Simulation summary

* As2Cu3K3 (R-3m, No. 166): r²SCAN theoretical aV (lowest direct gap) 2.98 eV, bulk modulus of elasticity 27.2 GPa
* AlCuIrMg3Y3 (P-6, No. 174): PBEsol + SOC superconducting gap Δ 0.055 meV, London penetration depth λL 78 nm, coherence length ξ 810 nm, renormalized Sommerfeld coefficient γ0(1 + λep) 25 mJ/(K² mol of formula units), electronic density of states N(EF) for both spin directions 0.82 per eV per atom, unscreened plasma frequency 3.0 eV
* La2O6PuRb2 (C2/m, No. 12): r2SCAN+U E_hull 49 meV/atom, ρ_calc 5.70 g/cm3
* C36H24N6O8S4Zn2 (P-1, No. 2): r2SCAN+rVV10 conduction-band effective mass at 4° to the b direction 3.4 m0, effective electron mass at 5° to the ab-plane normal 20 m0
* post-perovskite iron sesquioxide (011), top layer O, then O and O, from the bulk band edges: r2SCAN+U surface electron affinity 5.41 eV [expt.: Fe2O3 (α, R-3c): surface electron affinity = 4.5 eV]
* distrontium copper trioxide (Immm, No. 71): r²SCAN hole effective mass along b 0.27 m0, hole effective mass along the c axis 9.9 m0
* tetragonal BaHI(001)/hexagonal WSe2(0001) interface: r2SCAN+rVV10 work of separation (WoS) 0.210 J/m^2, closest atomic contact across the interface 3.67 Å, interface dipole potential -0.00182 eV
* CuP2S6 (C2/c): r²SCAN mean Bader effective charge QB of Cu 0.66 e, mean Bader effective charge QB of P 1.54 e, mean Bader effective charge QB of S -0.62 e
* CuS3Sb (R-3, No. 148): r2SCAN+rVV10 Vzz(Cu) 6.58 ×10²¹ V/m², (Vxx − Vyy)/Vzz at the Cu site 0.00, Cu quadrupolar coupling magnitude 35.0 MHz, highest zero-field quadrupole resonance frequency of the Cu nuclei 17.5 MHz, Vzz(Sb) 0.68 ×10²¹ V/m², (Vxx − Vyy)/Vzz at the Sb site 0.00
* Ca2Ag7Al12 (P-6): r²SCAN width of the hyperbolic frequency range 0.00 eV, mean imaginary dielectric constant ε₂ due to interband transitions at wavelengths of 800 to 2500 nm 63
* Ge5La8Rh (I-4, No. 82): r²SCAN first-step mass gain due to Mg uptake 1.2 %
* Mn3Nb2Sn (P6_3/mmc, No. 194): r²SCAN net magnetization 0.00 μB per atom
* Na3B3O4(OH)4 (Cc), holes: r2SCAN + SOC (remark: The holes are so heavy that they may hop rather than move in bands, which the calculation assumes) thermopower S with 1e+18 carriers/cm³ at 300 K 785 μV K⁻¹, thermopower S with 1e+19 carriers/cm³ at 300 K 587 μV K⁻¹, thermopower S with 1e+20 carriers/cm³ at 300 K 388 μV K⁻¹, thermopower S with 1e+21 carriers/cm³ at 300 K 190 μV K⁻¹
* Bi2O3(−101) with a Pt(111) overlayer: r2SCAN+rVV10 with HSE06 band edges barrier height ΦBn 1.94 eV
* C2/c Ta2O5(110) on I4/m Ga2Te5(100): r2SCAN+rVV10 with HSE06 band edges valence-band edge of Ta2O5 above that of Ga2Te5 -1.41 eV, conduction-band edge of Ta2O5 above that of Ga2Te5 1.78 eV
* Cs2InCrI6 (Fm-3m): PBEsol (remark: not the ground state) largest atomic spin magnetic moment 3.076 μ_B
* Ir2NTi6 (C2/m, No. 12): r²SCAN average Bader volume per Ti atom 11.0 Å^3, average Bader volume per Ir atom 28.6 Å^3, average Bader volume per N atom 10.8 Å^3
* silver(I) selenide (P4/nmm, No. 129): r2SCAN+rVV10 shear modulus 12.9 GPa, Young's modulus 34.2 GPa, Poisson's ratio ν 0.33, ρ_calc 7.02 g/cm3, bulk modulus of elasticity 31.5 GPa, elastic anisotropy (universal index) 2.9 [expt.: Ag2Se (P212121): density = 8 g/cm³]
* Li3Mn2Se6Zr (C2/m, No. 12): r²SCAN net magnetization 0.75 μB per atom
* F6Hg3S2Sn (P-3m1, No. 164): r²SCAN n-type DOS effective mass 0.69 m0, effective density of states in the conduction band at 300 K 1.4e+19 cm⁻³, ΔE to next CB 1.75 eV, hole effective mass mp* 4.6 m0, hole DOS mass mdh 9.1 m0, effective density of states in the valence band at 300 K 6.9e+20 cm⁻³
* Al4FeY (Pmma, No. 51): r²SCAN stiffness matrix element C11 152 GPa, stiffness matrix element C12 67.4 GPa, stiffness matrix element C13 46.0 GPa, stiffness matrix element C22 163 GPa, stiffness matrix element C23 57.9 GPa, stiffness matrix element C33 178 GPa
* Ruddlesden–Popper O7Sr3V2: r²SCAN V/N 12.4 Å3/atom
* Rh2TiZn (Fm-3m, No. 225): r²SCAN heat of formation -0.86 eV atom⁻¹
* BaCu2O2 (I4_1/amd, No. 141): rigid-ion Morse (force field) (remark: doubtful: it relaxed to a cell whose proportions differ from the given one's by over 8%) softest optical mode frequency at q = 0 (negative if unstable) -38.67 cm-1
* PS3Zn (P-1, No. 2), atomically thin sheet, 2 ML: r2SCAN+D3(BJ) energy of cleavage 0.29 J/m^2
* O5Pb3Ti (P2_1, No. 4): HSEsol V/N 17.6 Å3/atom
* wurtzite copper(I) hydride: OFR2 second-order elastic constant C33 169 GPa, second-order elastic constant C44 36.2 GPa, second-order elastic constant C66 34.9 GPa
* MnP-type PdSi (Pnma), -3.6% biaxial strain in the (100) plane, other dimensions held: r²SCAN softest optical mode frequency at q = 0 (negative if unstable) 105.0 cm-1
* Ca4GePt3 (Pmm2, No. 25): r²SCAN Ca-3d N(EF) per eV per Ca atom 0.30, Pt-5d N(EF) per eV per Pt atom 0.19, Ge-4s N(EF) per eV per Ge atom 0.017, Ge-4p N(EF) per eV per Ge atom 1.08
* orthorhombic bismuth triselenide (Pnma, No. 62), Zr dopant on a Bi site (ZrBi), on the 4c site with fractional coordinates (0.01, 0.25, 0.17): DD-RSH-CAM trap level Et − Ev (2+/+) 0.18 eV, trap depth Ec − Et (2+/+) 1.29 eV, trap level Et − Ev (+/0) 1.47 eV, trap depth Ec − Et (+/0) 0.00 eV
* Ba2YNbO6 (C2/m): r²SCAN E_hull 0.0 meV/atom, cohesive energy per atom 6.56 eV atom⁻¹, ρ_calc 6.08 g/cm3 [expt.: Ba2YNbO6 (Fm-3m): density = 6.11 g/cm³]
* post-perovskite magnesium metagermanate (Cmcm, No. 63), holes: r2SCAN + SOC peak thermoelectric power factor per relaxation time at 300 K 34 ×10¹⁰ W/(m K² s), peak thermoelectric power factor per relaxation time at 600 K 66 ×10¹⁰ W/(m K² s), peak thermoelectric power factor per relaxation time at 900 K 76 ×10¹⁰ W/(m K² s)